Crystal & Case & Theory & Remark & Result \\
\hline
zinc-blende Si0.5Ge0.5 & arsenic–hydrogen complex (As_Si–H_i), atomically ordered alloy & DFT-HSE06 & As_Si–H_i can rearrange into a lower defect & binding energy (> 0 is attractive) for (As_Si–H_i)^2+ from As_Si^+ + H_i^+ -0.36 eV \\
diamond (C) & sulfur-vacancy complex (S_C–V_C) & DFT-HSE06 & - & binding energy (> 0 is attractive) for (S_C–V_C)^0 from S_C^+ + V_C^- 9.39 eV; binding energy (> 0 is attractive) for (S_C–V_C)^- from S_C^0 + V_C^- 9.52 eV; binding energy (> 0 is attractive) for (S_C–V_C)^2- from S_C^0 + V_C^2- 9.71 eV \\